crystal; space group; method; remark; result
FeB-type LaCu; -; PET-OMat-S (machine-learned potential); doubtful: it relaxed to a cell whose proportions differ from the given one's by over 8%; volume of the unit cell (8 atoms) 198.7 Å³
In4PAs2Sb; I-4; DFT (LDA); -; "volume of the unit cell 446.3 Å³; number of atoms in the cell 16; volume per atom 27.89 Å³"
BaNi2P2; I4/mmm; DFT-PBEsol; -; volume of the unit cell (10 atoms) 176.7 Å³
V3Al; P4/mmm; DFT-r2SCAN; -; "volume of the unit cell (Z = 1) 55.00 Å³; volume per atom 13.75 Å³"
Cu2Ga2STe3; C2; DFT-HSE06; -; volume of the unit cell (16 atoms) 403.7 Å³
TiNb2Cd; F-43m; r2SCAN+rVV10; -; "volume of the unit cell 287.4 Å³; number of formula units Z 4"
Sc3VO6; Ibca; r2SCAN+U; -; "volume of the unit cell 921.6 Å³; number of formula units Z 8; volume per atom 11.52 Å³"
Ba4Se3SI4; C2; DFT-r2SCAN; -; volume of the unit cell (24 atoms) 940.5 Å³
CrB-type calcium monosilicide; -; PET-OMat-S (machine-learned potential); -; volume of the unit cell (8 atoms) 190.3 Å³
WMoO4; Cm; DFT (LDA); -; volume of the unit cell (12 atoms) 129.8 Å³
PSe2F; Amm2; DFT-PBEsol; -; "volume of the unit cell 439.3 Å³; number of atoms in the cell 16; volume per atom 27.45 Å³"
CaSbS2Br; C2/m; r2SCAN+rVV10; -; "volume of the unit cell 531.6 Å³; number of atoms in the cell 20"
Zr2Ni4InGa; P-3m1; DFT-r2SCAN; -; "volume of the unit cell 121.3 Å³; number of atoms in the cell 8"
Li2Ti2NbF15; I4/m; r2SCAN+rVV10; -; volume of the unit cell (Z = 2) 507.2 Å³
RbO; Immm; DFT (LDA); -; "volume of the unit cell 164.1 Å³; number of atoms in the cell 8"
FeIn3; P42/mnm; HSEsol; doubtful: a missing or small moment may come from starting with too little spin, or none; "volume of the unit cell 318.5 Å³; number of formula units Z 4"